DFT results

| Compound | Space group | Case | Theory | Result |
|---|---|---|---|---|
| NaIrS2 | #156 | - | PET-OMat-S (machine-learned potential) | lowest optical phonon at the zone centre (negative if imaginary) 102.0 cm⁻¹ |
| Ba4TiRu3O12 | #166 | 99Ru Mössbauer effect | DFT (r2SCAN) | mean isomer shift against Ru metal -0.25 mm/s |
| MgPd3Al2 | #123 | - | DFT (r2SCAN) | bulk modulus 133 GPa |
| Rb5H3Cl2 | #12 | (100)-oriented surface, 12.5 Å film | DFT (r2SCAN) | calculated band gap 2.79 eV |
| Fr2Zn3F8 | #12 | - | r2SCAN shifted to the HSE06 gap | onset of direct absorption at 1 per μm 7.32 eV; calculated onset above band gap 1.13 eV; onset of direct absorption at 10 per μm 8.22 eV; direct absorption at 589 nm 0.00 per μm; efficiency of an ideal solar cell 0.5 μm thick by direct absorption 0.0 % |
| rhombohedral perovskite LaAlO3 | - | pair made of substitutional Sr on the La site and substitutional Sr on the La site | DFT (r2SCAN) | lowest energy found relative to the nearest pair (charge -2, 5.36 Å apart) -0.01 eV; lowest energy found relative to the nearest pair (charge -2, 5.37 Å apart) -0.01 eV |
| Pb2O3 | #14 | - | DFT (r2SCAN) | electron effective mass 1.40 electron masses |
| CuCoO(AsO4) | #2 | - | r2SCAN+U+rVV10 | density 5.40 g/cm³; energy above competing phases 34 meV/atom |
| Ca2Y3Sn4 | #14 | - | DFT (r2SCAN) | magnetic moment 0.10 μB per atom |
| BiCu3O6 | #65 | - | r2SCAN+DMFT at 600 K | magnetic ions' share of the states at the poorer edge of the gap by DMFT, taken as 0 if there is no gap or a wide band sets it 0.00 % |
| Ti4SiC2 | #63 | neutral vacancy on the Si sublattice, Si-rich | DFT (r2SCAN) | unrelaxed formation energy 3.05 eV; change of net moment 0.0 μB |
| melilite-type Sr2ZnGe2OS6 | - | electron carriers | HSE06 with spin–orbit coupling | highest power factor over relaxation time (300 K) 3.6 ×10¹⁰ W/(m K² s); highest power factor over relaxation time (600 K) 11 ×10¹⁰ W/(m K² s); highest power factor over relaxation time (900 K) 20 ×10¹⁰ W/(m K² s) |
| MgHfZrPd | #99 | substitutional Ta on the Hf site, 1 in 8 | r2SCAN+SOC | density of states within about 0.4 eV of the Fermi level 0.551 states/eV per atom |
| diamond-cubic Ge | #227 | pair made of the Li interstitial and a substitutional Al dopant | DFT (r2SCAN) | binding energy (positive if they attract) (Al_Ge(-1) + Li_i(+1) → Al_Ge–Li_i(0)) 0.32 eV |
| SrPtTe | #109 | on the lattice of BaPtTe | PET-OMat-S (machine-learned potential) | lowest optical phonon at the zone centre (negative if imaginary) 23.09 cm⁻¹ |
| Ca5Si7 | #189 | - | DFT (r2SCAN) | elastic constant (C11) 114 GPa; elastic constant (C12) 32.7 GPa; elastic constant (C13) 33.2 GPa; elastic constant (C33) 135 GPa; elastic constant (C44) 27.7 GPa |